Calculated properties

r²SCAN gives Ni5 P3 Si2 (Pbca, #61) a N(E<sub>F</sub>) of 0.29 per eV per atom.
r2SCAN+rVV10 predicts that Ag1 Br8 K1 La2 (P2/m, #10) has an electron effective mass m<sub>n</sub>* (density of states) of 10 m_e, a N<sub>c</sub> at room temperature of 8.3e+20 per cm³, a splitting between the lowest and second-lowest conduction bands of 0.08 eV, an effective mass of a hole (m*<sub>h</sub>) of 2.3 m_e, a DOS effective mass m*<sub>DOS</sub> (holes) of 5.3 m_e and an effective valence band density of states (300 K) of 3.1e+20 per cm³.